Computed values

With r2SCAN meta-GGA, we obtain for vanadium iridium germanide (VIrGe) (space group F-43m) a frequency of the strongest Raman-active phonon of 219 cm-1, a percent area of the most intense Raman band of 52, a scattering efficiency of the strongest Raman line of 8000 ×10⁻⁹ per cm per sr, a sum of the scattering efficiencies of all Raman lines of 15000 ×10⁻⁹ per cm per sr and an average high-frequency dielectric constant ε∞ of 25.39. With r2SCAN+rVV10 and r2SCAN, we obtain for ZnAl2Te2Se2 (space group P1) a frequency of the strongest Raman-active phonon of 123 cm-1, a percent area of the most intense Raman band of 55, a scattering efficiency of the strongest Raman line of 2400 ×10⁻⁹ per cm per sr, a sum of the scattering efficiencies of all Raman lines of 4300 ×10⁻⁹ per cm per sr and an average high-frequency dielectric constant ε∞ of 6.59. With r2SCAN+U and r2SCAN, we obtain for TbCoO3 (space group Pnma) a frequency of the strongest Raman-active phonon of 348 cm-1, a percent area of the most intense Raman band of 19, a scattering efficiency of the strongest Raman line of 320 ×10⁻⁹ per cm per sr, a sum of the scattering efficiencies of all Raman lines of 1700 ×10⁻⁹ per cm per sr and an average high-frequency dielectric constant ε∞ of 6.52. Calculations on La2Cu2O2TeSe (space group P4mm) with r2SCAN meta-GGA yield a frequency of the strongest Raman-active phonon of 101 cm-1, a percent area of the most intense Raman band of 31, a scattering efficiency of the strongest Raman line of 630 ×10⁻⁹ per cm per sr, a sum of the scattering efficiencies of all Raman lines of 2000 ×10⁻⁹ per cm per sr and an average high-frequency dielectric constant ε∞ of 7.58. With r2SCAN meta-GGA, we obtain for calcium metaniobate (CaNb2O6) (space group C2/m) a frequency of the strongest Raman-active phonon of 862 cm-1, a percent area of the most intense Raman band of 25, a scattering efficiency of the strongest Raman line of 380 ×10⁻⁹ per cm per sr, a sum of the scattering efficiencies of all Raman lines of 1500 ×10⁻⁹ per cm per sr and an average high-frequency dielectric constant ε∞ of 3.96. With r2SCAN meta-GGA, we obtain for Zr2N2Se (space group P63/mmc) a frequency of the strongest Raman-active phonon of 563 cm-1, a percent area of the most intense Raman band of 34, a scattering efficiency of the strongest Raman line of 2000 ×10⁻⁹ per cm per sr, a sum of the scattering efficiencies of all Raman lines of 5800 ×10⁻⁹ per cm per sr and an average high-frequency dielectric constant ε∞ of 9.33. With r2SCAN meta-GGA, we obtain for strontium selenite (SrSeO3) (space group P21/m) a frequency of the strongest Raman-active phonon of 808 cm-1, a percent area of the most intense Raman band of 38, a scattering efficiency of the strongest Raman line of 280 ×10⁻⁹ per cm per sr, a sum of the scattering efficiencies of all Raman lines of 720 ×10⁻⁹ per cm per sr and an average high-frequency dielectric constant ε∞ of 3.24. Calculations on tantalum pentoxide (Ta2O5) (space group C2) with r2SCAN meta-GGA yield a frequency of the strongest Raman-active phonon of 726 cm-1, a percent area of the most intense Raman band of 20, a scattering efficiency of the strongest Raman line of 170 ×10⁻⁹ per cm per sr, a sum of the scattering efficiencies of all Raman lines of 880 ×10⁻⁹ per cm per sr and an average high-frequency dielectric constant ε∞ of 5.49. When Ta2O5 (phase not stated) is measured, the electronic permittivity is 4.8. With r2SCAN+rVV10 and r2SCAN, we obtain for barium silver zirconium sulfide (BaAg2ZrS4) (space group I222) a frequency of the strongest Raman-active phonon of 354 cm-1, a percent area of the most intense Raman band of 37, a scattering efficiency of the strongest Raman line of 3300 ×10⁻⁹ per cm per sr, a sum of the scattering efficiencies of all Raman lines of 8900 ×10⁻⁹ per cm per sr and an average high-frequency dielectric constant ε∞ of 6.52.